DFT results

We ran HSEsol on PbCoRuO6 (P312, trigonal) and found that its magnetic moment is 3.00 μB/formula unit. When CuIr (P4/nmm, tetragonal) is calculated with r2SCAN, the total spin moment is 0.00 μB per formula unit. We ran r2SCAN+rVV10 on Cu2MgSiSeS3 (Pmn21) and found that its magnetic moment is 0.00 μB/formula unit. We ran r2SCAN+rVV10 on Ba4Ti3VB8O24 (R-3c, rhombohedral) (remark: the magnetic order is undecided) and found that its magnetic moment is 1.00 μB per formula unit. We ran HSE06 on Ga4CdSb4S (R3m, rhombohedral) and found that its magnetic moment is 0.00 μB per formula unit. When Sr2Pa2O7 (Fd-3m) is calculated with r2SCAN+rVV10, the net moment per formula unit is 0.00 μB. When SbPO2Cl6 (C2/m, monoclinic) is calculated with r2SCAN+D4, the net moment per formula unit is 0.00 μB. When hexagonal lithium cadmium borate is calculated with r2SCAN, the magnetic moment is 0.00 μB per formula unit. When FeMo3N4 (P2/m, monoclinic) is calculated with LAK (remark: another spin order may be lower), the net moment is 3.50 μB/formula unit. We ran HSE06+D3 on HgGeSb2 (I-42d, tetragonal) and found that its net moment is 0.00 μB per formula unit. When CuLi3Cl6 (R3, rhombohedral) is calculated with PBEsol+U+D3(BJ) (remark: another spin order may be lower), the net moment is 2.0 μB per formula unit. We ran r2SCAN+rVV10 on Ta3Te2S4 (P3m1, trigonal) and found that its magnetic moment is 0.5 μB per formula unit.